## SrV3In5 (space group P6/mmm)
DFT (r2SCAN) results
net magnetic moment per formula unit: 1.35 μB

## CoCuNi₂ (space group R-3m)
DFT (PBEsol) results
net magnetic moment per formula unit: 2.72 μB

## AcTe₂Tl (space group Fm-3m)
r2SCAN+rVV10 results
net magnetic moment per formula unit: 0.00 μB

## Fe₃O₁₂Sm₄Ti (space group P-1)
r2SCAN+U results
remark: 4f moments left out
net magnetic moment per formula unit: 4.0 μB

## BiMg₂N₄V (space group I-4m2)
DFT (PBEsol) results
remark: another spin order may be lower
net magnetic moment per formula unit: 0.99 μB

## BiDy₃K₄S₈ (space group R-3m)
DFT (r2SCAN) results
remark: 4f moments left out
net magnetic moment per formula unit: 0.00 μB

## IrSc₆Te₂ (space group P-62m)
DFT (r2SCAN) results
remark: the magnetic order is undecided
net magnetic moment per formula unit: 0.82 μB

## Y3Ag3Sb4 (space group I-43d)
r2SCAN+rVV10 results
net magnetic moment per formula unit: 0.00 μB

## PSe₂Zr₂ (space group P6₃mc)
r2SCAN+D4 results
net magnetic moment per formula unit: 0.00 μB

## Al₄Fe₃Mn₂ (space group P-3m1)
DFT (r2SCAN) results
net magnetic moment per formula unit: 13.47 μB

## FeLa₂MgSe₆ (space group R-3)
DFT (r2SCAN) results
remark: another spin order may be lower
net magnetic moment per formula unit: 4.12 μB

## Si₂Ti₂W (space group P4/mbm)
DFT (r2SCAN) results
net magnetic moment per formula unit: 0.00 μB

## AlGeHoO (space group P4/nmm)
DFT (r2SCAN) results
remark: 4f moments left out
net magnetic moment per formula unit: 0.00 μB

## MoN₂Zr (space group R-3m)
DFT (r2SCAN) results
net magnetic moment per formula unit: 0.00 μB

## YCu (space group Pm-3m)
r2SCAN+rVV10 results
net magnetic moment per formula unit: 0.00 μB

## AlCo₄Ga₅Ir₂ (space group I4/mmm)
DFT (r2SCAN) results
remark: another spin order may be lower
net magnetic moment per formula unit: 2.15 μB